First-principles data

Crystal & Symmetry & Case & Theory & Widening of HSE06's gap by G0W0 [eV] \\
\hline
Sr$_{2}$C$_{2}$S & Cmme & start: HSE06 & derived from G₀W₀@HSE06 & 1.37 \\
SrOsO4(OH)2 & P1 & start: HSE06 & derived from G₀W₀@HSE06 & 1.42 \\
KRuO$_{4}$F & R3 & - & derived from G₀W₀@HSE06 & 1.88 \\
BaPtH4 & #15 & - & derived from G₀W₀@HSE06 & 0.99 \\